{"formula": "rhombohedral NaNbO3", "sg": "R3c", "xc": "r2SCANh", "unit cell volume (hexagonal axes, Z = 6) [Å³]": 356.4}